Compound  Space group  Method  Result
Sc3Cu2In4  C2/m  r2SCAN meta-GGA  resistivity times mean free path along worst axis 18.1 ×10⁻¹⁶ Ω m²; spin polarisation of current -20 %
orthorhombic Mg6Ag5Ga  Cmmm  r2SCAN meta-GGA  resistivity times mean free path along worst axis 14.4 ×10⁻¹⁶ Ω m²
rhombohedral La3Fe7B2  R-3m  r2SCAN meta-GGA  resistivity times mean free path along worst axis 36.5 ×10⁻¹⁶ Ω m²
YAlB4  Pbam  r2SCAN meta-GGA  resistivity times mean free path along worst axis 37.8 ×10⁻¹⁶ Ω m²
trigonal Ti3Fe8Pt  P3m1  r2SCAN meta-GGA  resistivity times mean free path along worst axis 22.0 ×10⁻¹⁶ Ω m²; spin polarisation of current 40 %
monoclinic Y3Sc7  C2/m  r2SCAN meta-GGA  resistivity times mean free path along worst axis 48.6 ×10⁻¹⁶ Ω m²
trigonal Np2AsH2Se  P-3m1  r2SCAN meta-GGA  resistivity times mean free path along worst axis 56.1 ×10⁻¹⁶ Ω m²; spin polarisation of current 100 %
orthorhombic BaCoPuS3  Cmcm  r2SCAN meta-GGA  resistivity times mean free path along worst axis 856 ×10⁻¹⁶ Ω m²; spin polarisation of current 100 %
tetragonal Sc12HfIn3  P4/mmm  r2SCAN meta-GGA  resistivity times mean free path along worst axis 54.4 ×10⁻¹⁶ Ω m²; spin polarisation of current 28 %
orthorhombic Pd6ZnAl5  Immm  r2SCAN meta-GGA  resistivity times mean free path along worst axis 9.16 ×10⁻¹⁶ Ω m²
orthorhombic ZrFe4Ge2  Pnnm  r2SCAN meta-GGA  resistivity times mean free path along worst axis 26.5 ×10⁻¹⁶ Ω m²; spin polarisation of current 70 %
LaNiRhGaP  P4/nmm  r2SCAN meta-GGA  resistivity times mean free path along worst axis 22.8 ×10⁻¹⁶ Ω m²
hexagonal ScP  P6_3/mmc  r2SCAN meta-GGA  resistivity times mean free path along worst axis 74.7 ×10⁻¹⁶ Ω m²
CaGeSi  C2/m  r2SCAN meta-GGA  resistivity times mean free path along worst axis 73.2 ×10⁻¹⁶ Ω m²
tetragonal Y2Ag2Sn  P4/mbm  r2SCAN meta-GGA  resistivity times mean free path along worst axis 38.0 ×10⁻¹⁶ Ω m²
tetragonal Ni7GeSi2  I4/mmm  r2SCAN meta-GGA  resistivity times mean free path along worst axis 13.3 ×10⁻¹⁶ Ω m²
Sc2Pt9In  P4/mmm  r2SCAN meta-GGA  resistivity times mean free path along worst axis 14.5 ×10⁻¹⁶ Ω m²
tetragonal Sc4Ir3Al  P4/mmm  r2SCAN meta-GGA  resistivity times mean free path along worst axis 32.9 ×10⁻¹⁶ Ω m²; spin polarisation of current 58 %
tetragonal Zr2Pt9Zn  P4/mmm  r2SCAN meta-GGA  resistivity times mean free path along worst axis 21.1 ×10⁻¹⁶ Ω m²
orthorhombic Ni4GaSi  Pmc2_1  r2SCAN meta-GGA  resistivity times mean free path along worst axis 29.7 ×10⁻¹⁶ Ω m²
monoclinic Y4Fe2Ga5  P2/m  r2SCAN meta-GGA  resistivity times mean free path along worst axis 55.0 ×10⁻¹⁶ Ω m²
orthorhombic ZrFeB4  Cmmm  r2SCAN meta-GGA  resistivity times mean free path along worst axis 42.4 ×10⁻¹⁶ Ω m²
orthorhombic MoMnNi2P4  Pmm2  r2SCAN meta-GGA  resistivity times mean free path along worst axis 42.1 ×10⁻¹⁶ Ω m²
orthorhombic MgZn2In  Amm2  r2SCAN meta-GGA  resistivity times mean free path along worst axis 14.7 ×10⁻¹⁶ Ω m²
monoclinic Hf2Ni3Cu2  C2/m  r2SCAN meta-GGA  resistivity times mean free path along worst axis 20.9 ×10⁻¹⁶ Ω m²
BiPt2O4  I41/a  r2SCAN meta-GGA  resistivity times mean free path along worst axis 155 ×10⁻¹⁶ Ω m²
Ca3Zn2Sn3  Cmcm  r2SCAN meta-GGA  resistivity times mean free path along worst axis 120 ×10⁻¹⁶ Ω m²
tetragonal Cu3Si  I4/mmm  r2SCAN meta-GGA  resistivity times mean free path along worst axis 10.6 ×10⁻¹⁶ Ω m²
Pt2CuGe  Fmmm  r2SCAN meta-GGA  resistivity times mean free path along worst axis 19.0 ×10⁻¹⁶ Ω m²
monoclinic YPdP  P2_1/m  r2SCAN meta-GGA  resistivity times mean free path along worst axis 260 ×10⁻¹⁶ Ω m²
Fe5Ni7  C2/m  r2SCAN meta-GGA  resistivity times mean free path along worst axis 13.3 ×10⁻¹⁶ Ω m²; spin polarisation of current 78 %
tetragonal LaZrTaIr2  I-4m2  r2SCAN meta-GGA  resistivity times mean free path along worst axis 28.4 ×10⁻¹⁶ Ω m²